Simulation summary

Compound & Method & Work of separation [J/m²] & Shortest distance across [Å] & Interface dipole [eV] \\
\hline
Pnma ScAlO3(100) on F-43m ZnSe(110) & r²SCAN+rVV10 & 0.518 & 2.02 & -1.04 \\
cubic zinc sulfide (110)/orthorhombic perovskite lanthanum chromite (001) & r²SCAN+rVV10 & 1.24 & 2.01 & 1.23 \\